[r2SCAN+rVV10] Ba2FeSbS5 (Pnma, #62), at 600 K: 100 × F_cubic/F_harmonic at classical thermal displacements = 28, percentage contribution of four-phonon processes to the scattering of heat-carrying phonons = 8, percentage of κ_lat carried by phonon coherences = 21
[r2SCAN+U] Mn5CrO8 (C2/m, #12), at 300 K: 100 × F_cubic/F_harmonic at classical thermal displacements = 16, percentage contribution of four-phonon processes to the scattering of heat-carrying phonons = 4, percentage of κ_lat carried by phonon coherences = 3